| Formula | Symmetry | System | Theory | Remark | Result | expt. |
|---|---|---|---|---|---|---|
| Li2Mg2P3O9N | P213 | P vacancy | r2SCAN with HSE06 band edges | - | ε(−2/−3) − Ev 4.12 eV; Ec − ε(−2/−3) 3.34 eV | - |
| rock-salt BaSe | Fm-3m | - | AM05 | - | computed VBM–CBM gap 2.0 eV | band gap 3.7 eV |
| lead titanium oxide (Pb2Ti3O8) | C2/m, monoclinic | V(Ti), Wyckoff site 4h, x = 0, y = 0.26, z = 0.5 | r2SCAN+rVV10 with HSE06 band edges | further charges may be stable | zero-phonon transition energy for electron capture by the q = -2 defect 2.10 eV; mean phonon energy of the q → q − 1 electron-capture transition with q = -2 61 meV | - |
| mercury cadmium zinc telluride (Hg2Cd2ZnTe5) | I-4m2, tetragonal | - | r2SCAN+rVV10 shifted to the HSE06 gap | - | computed absorption onset relative to the band gap 0.06 eV; photon energy at which the direct absorption coefficient reaches 10 μm⁻¹ 1.92 eV; direct absorption coefficient at 589 nm 14 per μm; limiting efficiency of a 0.5-micrometre-thick solar cell based on the direct absorption spectrum 27.0 % | - |